Simulation summary

Crystal & Symmetry & Theory & Result \\
\hline
La2CoIr3B4C2 & C222 & SevenNet-l3i5 (machine-learned potential) & cell volume V 310.1 Å³; number of formula units Z 2; volume per atom 12.92 Å³ \\
Ti5Co3 & P4/mmm & r2SCAN & cell volume V 113.5 Å³; number of formula units Z 1; volume per atom 14.19 Å³ \\
Ti2NbH2 & I4/mmm & r2SCAN & unit-cell volume (Z = 2) 112.3 Å³ \\
HgPSe3 & P-31m & r2SCAN+rVV10 & unit cell volume (Z = 2) 255.1 Å³; volume per atom 25.51 Å³ \\